Calculated properties

- xenotime erbium phosphate: PBE0 highest Γ phonon frequency (with NAC) 1209 1/cm
- Co3O4 (cobalt(II,III) oxide) in Fd-3m, #227: DFT-PBE highest Γ phonon frequency (with NAC) 619 1/cm
- zinc-blende boron phosphide in F-43m, #216: DFT (r2SCAN) highest Γ phonon frequency (with NAC) 823 1/cm, wavenumber of the LO mode at the zone centre 823 1/cm [expt.: zone-centre LO phonon = 828.9 cm⁻¹ (zincblende, 298 K, Raman scattering)]